Computed values

r²SCAN gives AgZn2I5 (space group P1) (at 4.5 GPa) a mean atomic volume of 30.5 Å3/atom.
r²SCAN predicts that the (11-20) surface of MgZnO2 (space group P3m1) has a valence band maximum below the vacuum level of 5.83 eV.